{"formula": "gallium silicide Ga6Si5", "sg": "R-3c, no. 167", "xc": "r2SCAN", "lowest optical phonon at the zone centre (negative if imaginary) [cm⁻¹]": 52.29}
{"formula": "NbAl intermetallic", "sg": "Fd-3m, no. 227", "case": "constrained to the WAl lattice", "xc": "r2SCAN", "lowest optical phonon at the zone centre (negative if imaginary) [cm⁻¹]": 233.9}
{"formula": "Rb2Na2ZrS3Se", "sg": "P1", "case": "on the lattice of Cs2Na2ZrS3Se", "xc": "r2SCAN", "lowest optical phonon at the zone centre (negative if imaginary) [cm⁻¹]": 37.59, "mean electronic relative permittivity": 2.861, "long-wavelength refractive index (mean over directions)": 1.692}
{"formula": "KYS2", "sg": "R-3m", "case": "+1% biaxial strain in the (11-20) plane", "xc": "HSE06", "lowest optical phonon at the zone centre (negative if imaginary) [cm⁻¹]": 96.28}
{"formula": "Hf4In2CO", "sg": "P-3m1, no. 164", "xc": "PET-OMat-S (machine-learned potential)", "lowest optical phonon at the zone centre (negative if imaginary) [cm⁻¹]": 43.57}
{"formula": "W2CuPt intermetallic", "sg": "P4/mmm, no. 123", "xc": "HSE06", "lowest optical phonon at the zone centre (negative if imaginary) [cm⁻¹]": 105.6}
{"formula": "TiPd2Zn3 intermetallic", "sg": "P4mm, no. 99", "xc": "MACE-MPA-0 (machine-learned potential)", "lowest optical phonon at the zone centre (negative if imaginary) [cm⁻¹]": 81.65}
{"formula": "RhCu2In intermetallic", "sg": "P4/mmm, no. 123", "case": "-1.2% uniaxial strain parallel to [001]", "xc": "r2SCAN", "lowest optical phonon at the zone centre (negative if imaginary) [cm⁻¹]": 125.3}